Calculated properties

| formula | functional | remark | Cahill–Pohl κ_min at 300 K [W m⁻¹ K⁻¹] | Cahill-Pohl minimum thermal conductivity at high temperature [W m⁻¹ K⁻¹] | v_L [km s⁻¹] | transverse elastic wave velocity [km s⁻¹] |
|---|---|---|---|---|---|---|
| melt-quenched amorphous aluminum titanium oxide (Al0.76Ti0.24O1.62) | r2SCAN+rVV10 | a learned potential made the glass | 1.4 | 1.8 | 7.58 | 4.09 |
| melt-quenched amorphous AlSiON (24.3 at.% Al, 16.2 at.% Si, 41.1 at.% O and 18.5 at.% N) | r2SCAN+rVV10 | a learned potential made the glass | 1.4 | 2.0 | 8.32 | 4.65 |